DFT results

crystal; space group; method; result
tetragonal Pr9Ga4; I4/m, No. 87; DFT-r2SCAN; "perceptual lightness L* 80; a* 0.00; colour coordinate b* 0.00; chroma in the CIE L*a*b* colour space 0.00"
monoclinic Ti2ZrMoSe7Te; Pm, No. 6; r²SCAN+rVV10; theoretical bandgap energy 0.00 eV